| crystal | symmetry | system | functional | remark | result |
|---|---|---|---|---|---|
| SrAl2As2 | P6_3/mmc | - | r²SCAN shifted to the HSE06 gap | - | static refractive index n(0) 3.10; optical permittivity ε_opt 9.64; 589 nm refractive index 3.69; Δn(λ → ∞) 0.068; Δn(589 nm) 0.299; optical absorption edge at 1 μm⁻¹ (direct transitions only) 1.66 eV |
| Ag2ThBr6 | P-31m | - | r²SCAN+D3(BJ) | - | frequency of the lowest Γ-point optical mode (negative values denote imaginary frequencies) 24.54 1/cm |
| Ti2V2Ru | R-3m | - | LDA | - | calculated bandgap 0.00 eV |
| Na2SnBrCl3 | Imm2 | - | r²SCAN+rVV10 | - | density ρ 3.08 g cm⁻³; decomposition energy (negative if stable) 55 meV/atom; cohesive energy (E_coh) 3.21 eV per atom |
| Cu2ZnI4 (101) | I-42m | 21.3 Å slab | HSE06 | - | ⟨d_NN⟩ 2.607 angstrom; film thickness (nucleus to nucleus) 20.61 angstrom; shortest nearest-neighbor distance 2.535 angstrom |
| C28H18N4O8Zn2 | P-1 | - | r²SCAN+rVV10 shifted to the HSE06 gap | - | n at 589 nm along the indicatrix axis 23° from the crystallographic c axis 1.68; refractive index for 589 nm light polarised at an angle of 23° to the b-axis 1.83; 589 nm refractive index along an indicatrix axis inclined at 36° to a 1.99 |
| Zr2WRu5B2 | P4/mbm | - | r2SCAN | - | bulk resistivity times mean free path along the axis where the product is largest 46.2 ×10⁻¹⁶ Ω m² |
| K3AcAs2S8 | C2/c | - | r²SCAN+rVV10 | - | E_above_hull 0.0 meV/atom; cohesive energy (E_coh) 3.78 eV per atom; density ρ 3.15 g cm⁻³; E_form (SOC) -1.116 eV per atom |
| Cu3AsS4 | P-43m | biaxial ε_∥ = +0.8%, (001) plane | HSE06 | - | frequency of the lowest Γ-point optical mode (negative values denote imaginary frequencies) 66.40 1/cm |
| Mg2Sn3PbAs4 | Pm | - | AM05 | doubtful: it includes the strain energy of another functional's geometry | formation energy -0.21 eV per atom |
| CaIr2Zn9 | I41/amd | - | r2SCAN | - | Re(ε) at 633 nm -8.3; imaginary part of the dielectric function at 633 nm 17 |
| Ni5Pt4 | I4/mmm | - | r2SCAN | - | local magnetic moment on Pt 0.34 Bohr magnetons |